Computed values

When Hg4 S1 Se2 Te1 (#160) is calculated with SevenNet-0 (machine-learned potential), the unit cell volume (hexagonal axes) is 751.4 Å³ and the number of atoms in the cell is 24. When Si2As3PO14 (P1) is calculated with MACE-MPA-0 (machine-learned potential), the unit-cell volume is 218.0 Å³ and the number of atoms in the cell is 20. When Ge2 Ni3 Pt1 Si2 (#6) is calculated with SevenNet-l3i5 (machine-learned potential), the unit cell volume is 109.9 Å³ and the number of formula units Z is 1. When C1 N3 Nb2 Zr2 (#166) is calculated with LAK, the volume of the conventional unit cell (hexagonal axes) is 286.6 Å³ and the number of formula units Z is 3. We ran SevenNet-l3i5 (machine-learned potential) on C1 N5 Zr6 (#123) and found that its conventional cell volume (Z = 1) is 149.5 Å³. We ran r2SCAN meta-GGA on Co7 Mo4 Nb2 (#160) (remark: doubtful) and found that its cell volume V (hexagonal axes, Z = 3) is 516.0 Å³ and its volume per atom is 13.23 Å³. When Nb2 Ni3 Si1 (#194) is calculated with r2SCAN meta-GGA, the volume of the unit cell is 155.2 Å³, the number of atoms in the cell is 12 and the volume per atom is 12.93 Å³. When As3 Ga4 In4 P5 (#8) is calculated with PBE+D3(BJ), the volume of the unit cell is 773.6 Å³ and the number of formula units Z is 2. When Ga3PAs2 (I-4m2) is calculated with WC, the conventional cell volume is 266.2 Å³ and the number of atoms in the cell is 12. When Al1 B3 N4 (#215) is calculated with DFT-LDA, the volume of the conventional unit cell (Z = 1) is 54.55 Å³. When Hg2 Se1 Te1 (#156) is calculated with DFT (PBE), the unit cell volume is 136.9 Å³ and the number of formula units Z is 1. When Co8 Fe1 Hf3 (#160) is calculated with r2SCAN meta-GGA, the volume of the conventional unit cell (hexagonal axes, Z = 3) is 473.0 Å³. When HZO (HfZrO4) (#12) is calculated with DFT (PBE), the unit-cell volume (24 atoms) is 265.1 Å³ and the volume per atom is 11.05 Å³. When B5N2Sb3 (Imm2) is calculated with PET-MAD-S 1.6 (machine-learned potential), the conventional cell volume is 252.5 Å³, the number of formula units Z is 2 and the volume per atom is 12.62 Å³. When B3 Ga1 N3 P1 (#25) is calculated with GFN1-xTB (tight binding), the cell volume V (8 atoms) is 96.04 Å³. When V7Ru (I4/mmm) is calculated with r2SCAN meta-GGA, the unit cell volume (16 atoms) is 210.4 Å³.